{"compound": "Cd3SSe2", "space_group": "C2/m", "method": "PET-OMat-S (machine-learned potential)", "cell volume (Z = 4) [Å³]": 550.6}
{"compound": "CdZnGe", "space_group": "Cmcm", "method": "r2SCAN meta-GGA", "remark": "doubtful: it relaxed to a cell whose proportions differ from the given one's by over 8%", "cell volume (12 atoms) [Å³]": 251.6}
{"compound": "Y2Rh2Ge", "space_group": "C2/c", "method": "r2SCAN meta-GGA", "cell volume (Z = 4) [Å³]": 396.2}
{"compound": "ordered Ta5Mo0.5W0.5", "space_group": "C2/m", "method": "r2SCAN meta-GGA", "cell volume [Å³]": 422.5, "number of atoms in the cell": 24}
{"compound": "Ta4SiO12", "space_group": "I-4", "method": "r2SCAN meta-GGA", "cell volume [Å³]": 432.8, "number of atoms in the cell": 34, "volume per atom [Å³]": 12.73}
{"compound": "BaIrRhB2", "space_group": "F222", "method": "optB88-vdW", "cell volume [Å³]": 352.9, "number of atoms in the cell": 20}
{"compound": "MgZn2Te3", "space_group": "P3m1", "method": "r2SCAN meta-GGA", "cell volume (6 atoms) [Å³]": 181.5}
{"compound": "Al5Ga3P4As4", "space_group": "Cm", "method": "r2SCAN+D4", "cell volume [Å³]": 700.7, "number of formula units Z": 2}
{"compound": "SrCaO2", "space_group": "P-6m2", "method": "DFT (PBEsol)", "cell volume [Å³]": 60.34, "number of formula units Z": 1, "volume per atom [Å³]": 15.09}
{"compound": "LiBa2Ge3", "space_group": "P6/mmm", "method": "r2SCAN meta-GGA", "cell volume (12 atoms) [Å³]": 336.5}
{"compound": "TaNb6Al", "space_group": "R-3m", "method": "r2SCAN meta-GGA", "cell volume (hexagonal axes, Z = 3) [Å³]": 426.2}
{"compound": "MgCdS2", "space_group": "I-42d", "method": "DFT (PBEsol)", "cell volume [Å³]": 377.6, "number of formula units Z": 4}
{"compound": "Sr5Au2O7", "space_group": "C2/m", "method": "r2SCAN meta-GGA", "cell volume (Z = 4) [Å³]": 919.0}
{"compound": "CsAcSe2", "space_group": "R-3m", "method": "r2SCAN meta-GGA", "cell volume (hexagonal axes, Z = 3) [Å³]": 468.3, "volume per atom [Å³]": 39.03}
{"compound": "C4H10Cl2N6O4Zn", "space_group": "P2_1/c", "method": "r2SCAN meta-GGA", "cell volume [Å³]": 563.2, "number of formula units Z": 2, "volume per atom [Å³]": 10.43}
{"compound": "ordered In0.5Al0.5N", "space_group": "Pmc2_1", "method": "DFT-LDA", "cell volume (8 atoms) [Å³]": 99.92, "volume per atom [Å³]": 12.49}
{"compound": "Ge5SiN8", "space_group": "R-3m", "method": "DFT (PBE)", "cell volume (hexagonal axes) [Å³]": 417.6, "number of formula units Z": 3}
{"compound": "LiMgPdSn", "space_group": "F-43m", "method": "DFT-LDA", "cell volume (Z = 4) [Å³]": 256.4}
{"compound": "TiNb2Zn6", "space_group": "P6/mmm", "method": "PET-OMat-S (machine-learned potential)", "cell volume [Å³]": 140.6, "number of formula units Z": 1}
{"compound": "Co4InGe", "space_group": "P-6m2", "method": "DFT (PBE)", "cell volume [Å³]": 77.69, "number of formula units Z": 1}
{"compound": "antiperovskite Sr3SnO", "space_group": "Pm-3m", "method": "DFT-LDA", "cell volume [Å³]": 126.9, "number of atoms in the cell": 5}
{"compound": "HPC-bismuth sesquioxide", "method": "r2SCAN+rVV10", "cell volume (Z = 4) [Å³]": 299.2}
{"compound": "YPd3S4", "space_group": "Pm-3n", "method": "r2SCAN meta-GGA", "cell volume (Z = 2) [Å³]": 297.0}
{"compound": "RbGaH2", "space_group": "Cmcm", "method": "r2SCAN meta-GGA", "cell volume (Z = 4) [Å³]": 319.5, "volume per atom [Å³]": 19.97}